DFT results

a film of La$_{2}$O$_{2}$Te (101) on GdVO$_{4}$ (100) was studied in r²SCAN+rVV10, where its work of separation W$_{sep}$ equals 0.57 J m-2, its shortest interfacial contact distance equals 2.56 Å and its interface dipole potential step ΔV equals -1.57 eV. CaZnGe in P63/mmc was studied in r²SCAN with spin–orbit coupling (remark: The undoped crystal's own electrons and holes change the coefficient by 10 μV/K or more up to 10²⁰ per cm³ at 300 K, up to 10²⁰ at 600 K and up to 10²⁰ at 900 K, and the second set's often at heavier doping and lower temperature too. Those values, of which some even have their sign reversed, hang on the overlap, and on giving electrons and holes the same relaxation time. r2SCAN can close a real gap. HSE06 gives these bands no gap), where its a-axis Seebeck coefficient α$_{a}$ (undoped, T = 300 K) equals 0 μV/K, its a-axis Seebeck coefficient α$_{a}$ (undoped, T = 600 K) equals 4 μV/K, its a-axis Seebeck coefficient α$_{a}$ (undoped, T = 900 K) equals 8 μV/K, its intrinsic c-axis thermopower at 300 K equals -112 μV/K, its intrinsic c-axis thermopower at 600 K equals -155 μV/K and its intrinsic c-axis thermopower at 900 K equals -168 μV/K. Within r²SCAN, Rh3ZnIn3 in R-3m is found to have a plasma frequency ω$_{p}$ of 3.93 eV, a v$_{F}$,rms of 5.33 ×10⁵ m/s, a product of resistivity and mean free path of 18.5 ×10⁻¹⁶ Ω m², a ħω_p,min of 3.81 eV, a max. plasma freq. of 3.98 eV and a ρλ product along the best axis of 18.3 ×10⁻¹⁶ Ω m². Within r²SCAN+rVV10, ScSnTe3 in P21/m is found to have a principal EFG component V$_{zz}$ at the Sc site of 0.64 ×10²¹ V/m², an asymmetry parameter η of the Sc EFG tensor of 0.49, an unsigned quadrupole coupling constant (QCC) of Sc of 3.41 MHz, a highest ν$_{NQR}$(Sc) of 0.712 MHz, a principal EFG component V$_{zz}$ at the Sn site of -4.05 ×10²¹ V/m² and an asymmetry parameter η of the Sn EFG tensor of 0.33.